{"formula": "La₂MgCo₄", "sg": "Cmmm", "case": "double counting: fixed, kelvin: 600", "xc": "PBEsol+DMFT at 600 K with a fixed double counting, paramagnetic", "paramagnet's gap by DMFT [eV]": 0.0, "mass enhancement by DMFT": 2.00, "electronic heat capacity coefficient γ by DMFT, per formula unit [mJ/(mol K²)]": 62.8, "paramagnet's largest lasting local moment along one axis by DMFT [μB]": 0.80, "largest instantaneous local moment along one axis by DMFT [μB]": 1.64}
{"formula": "D03 Fe₃Ni", "case": "double counting: fixed, bands: r2scan, kelvin: 600", "xc": "r²SCAN+DMFT at 600 K with a fixed double counting, paramagnetic", "paramagnet's gap by DMFT [eV]": 0.0, "paramagnet's largest lasting local moment along one axis by DMFT [μB]": 2.08, "largest instantaneous local moment along one axis by DMFT [μB]": 2.50}
{"formula": "MnTaN", "sg": "P4/nmm", "case": "double counting: following, bands: pbesol, kelvin: 600", "xc": "PBEsol+DMFT at 600 K, paramagnetic", "paramagnet's gap by DMFT [eV]": 0.0, "mass enhancement by DMFT": 4.05, "electronic heat capacity coefficient γ by DMFT, per formula unit [mJ/(mol K²)]": 67.1, "lasting local moment by DMFT [μB]": 1.81, "instantaneous local moment by DMFT [μB]": 2.59}
{"formula": "CaV₂O₄", "sg": "P2₁/c", "case": "double counting: following, bands: pbesol, kelvin: 600", "xc": "PBEsol+DMFT at 600 K, paramagnetic", "paramagnet's gap by DMFT [eV]": 0.8, "paramagnet's largest lasting local moment along one axis by DMFT [μB]": 1.90, "largest instantaneous local moment along one axis by DMFT [μB]": 2.15, "lab value": "CaV2O4 (calcium ferrite type, Pnma): optical gap = 0.07 eV (polycrystal, onset of interband conductivity, optical conductivity)"}
{"formula": "ScFeSi", "sg": "P6̄2m", "case": "double counting: fixed, kelvin: 600", "xc": "PBEsol+DMFT at 600 K with a fixed double counting, paramagnetic", "paramagnet's gap by DMFT [eV]": 0.0, "mass enhancement by DMFT": 2.30, "electronic heat capacity coefficient γ by DMFT, per formula unit [mJ/(mol K²)]": 27.2, "paramagnet's largest lasting local moment along one axis by DMFT [μB]": 1.20, "largest instantaneous local moment along one axis by DMFT [μB]": 2.08}
{"formula": "Cu₂MnAl Heusler alloy", "xc": "r²SCAN+DMFT at 600 K with a fixed double counting, paramagnetic", "paramagnet's gap by DMFT [eV]": 0.0, "largest instantaneous local moment along one axis by DMFT [μB]": 3.41, "paramagnet's largest lasting local moment along one axis by DMFT [μB]": 3.20, "lab value": "band gap = 0 eV (Heusler, metallic, no gap)"}
{"formula": "Ti₃GeC", "sg": "Cmcm", "xc": "PBEsol+DMFT at 600 K with a fixed double counting, paramagnetic", "paramagnet's gap by DMFT [eV]": 0.0, "mass enhancement by DMFT": 1.17, "electronic heat capacity coefficient γ by DMFT, per formula unit [mJ/(mol K²)]": 9.1, "largest instantaneous local moment along one axis by DMFT [μB]": 1.60, "paramagnet's largest lasting local moment along one axis by DMFT [μB]": 0.10}
{"formula": "double perovskite Ca₂CoTeO₆", "case": "double counting: following, kelvin: 600", "xc": "r²SCAN+DMFT at 600 K, paramagnetic", "paramagnet's gap by DMFT [eV]": 3.2, "paramagnet's largest lasting local moment along one axis by DMFT [μB]": 2.85, "largest instantaneous local moment along one axis by DMFT [μB]": 2.88}
{"formula": "Cu₄PdAl₅O₁₀", "sg": "R3̄m", "case": "double counting: following, bands: pbesol, kelvin: 600", "xc": "PBEsol+DMFT at 600 K, paramagnetic", "paramagnet's gap by DMFT [eV]": 0.0, "mass enhancement by DMFT": 1.06, "electronic heat capacity coefficient γ by DMFT, per formula unit [mJ/(mol K²)]": 25.0, "paramagnet's largest lasting local moment along one axis by DMFT [μB]": 0.22, "largest instantaneous local moment along one axis by DMFT [μB]": 0.74}
{"formula": "NbMn", "sg": "Pm3̄m", "case": "double counting: fixed, bands: r2scan, kelvin: 600", "xc": "r²SCAN+DMFT at 600 K with a fixed double counting, paramagnetic", "paramagnet's gap by DMFT [eV]": 0.0, "mass enhancement by DMFT": 1.16, "electronic heat capacity coefficient γ by DMFT, per formula unit [mJ/(mol K²)]": 1.7, "paramagnet's largest lasting local moment along one axis by DMFT [μB]": 0.07, "largest instantaneous local moment along one axis by DMFT [μB]": 1.72}